Calculated properties

amorphous Ca70Zr20N10; DFT-r2SCAN (remark: a learned potential made the glass); mass per unit volume 2.248 g/cc; ⟨CN⟩ 11.5; average distance between bonded atoms 3.642 angstrom; E_form -0.142 eV atom⁻¹
GaMg₃O (space group Pm3̄m, no. 221); WC; lowest ω_opt(Γ) (< 0 if imaginary) 158.0 1/cm
SnAuNiSb, (112̄0) thin film, ≈10-Å-thick layer, indices in the ordered crystal's lattice basis; HSEsol; average DOS within approximately ±0.2 eV of the Fermi level 0.378 states/eV per atom
Na12MgZn12In4Ge16 (space group I-43m); DFT-r2SCAN; atomic volume 21.4 A^3/atom
RbDyO₂(101̄4) with a cubic ZrO₂(110) overlayer, fit 2; r2SCAN+rVV10; work of separation (WoS) 1.66 J/m²; closest atomic contact across the interface 2.10 angstrom; interface dipole (ID) 2.38 eV
SnSr₂S₄ (space group Cmmm, no. 65); r2SCAN+rVV10; formation energy -1.58 eV atom⁻¹
MoSc₂MgO₆ (space group P1, no. 1); r2SCAN+U; V_zz at the Mg nucleus 0.63 ×10²¹ V/m²; Mg quadrupolar asymmetry parameter η_Q 0.80; size of the Mg NMR quadrupolar coupling C_Q 3.03 MHz; frequency of the uppermost Mg NQR line 0.828 MHz; V_zz at the Mo nucleus -10.6 ×10²¹ V/m²; Mo quadrupolar asymmetry parameter η_Q 0.45
BiSbS₂F₂ (space group Pmn2₁, no. 31); HSE06+D3(BJ); theoretical band gap 2.37 eV
WC-type MoC; DFT-r2SCAN; atomic volume 10.3 A^3/atom
CdInAlGeP4 (space group I-4), Si on Al's site; a hydrogen-like model (on r2SCAN's band mass) (remark: a hydrogen-like estimate); donor CTL below the CB minimum 0.02 eV; deepest defect level measured from the nearest band edge 0.02 eV
brannerite-type MgV2O6 (space group C2/m); DFT-HSE06; theoretical smallest valence-to-conduction band separation at the same k-point 4.44 eV; theoretical SOC-corrected band gap 4.17 eV
HfRuRhIn (space group F-43m); DFT-r2SCAN (remark: metallic, and in good metals electrons carry most of the heat); electronic thermal conductivity at 300 K from the Wiedemann–Franz law (PBEsol) 75 W/mK; B/G ratio 1.93; longitudinal elastic wave velocity (v_l) 5.19 km/s; sound velocity v_T (shear mode) 2.88 km/s; average sound speed v_avg 3.20 km/s; Θ_D 375 K; theoretical minimum κ_L 0.94 W/mK